Q: What does r²SCAN give for CrFe2Rh2 (C2/c, No. 15)?
A: The energy above the ground-state hull is 111 meV atom⁻¹, the atomization energy per atom is 4.82 eV/atom, the D(EF) is 0.65 per eV per atom, the band value of the electronic specific heat coefficient is 7.65 mJ/(mol K²) and the density is 9.30 g/cm3.

Task: estimate the r²SCAN result for Sc8Ag2Sn (C2/m, No. 12).
Answer: energy above the ground-state hull 53 meV atom⁻¹, atomization energy per atom 3.99 eV/atom, D(EF) 0.62 per eV per atom, band value of the electronic specific heat coefficient 16.1 mJ/(mol K²), density 4.64 g/cm3 and heat of formation with spin-orbit effects included -0.240 eV/atom